Calculated properties

CoRuGaSi (F-43m)
functional: HSE06
computed band gap: 0.00 eV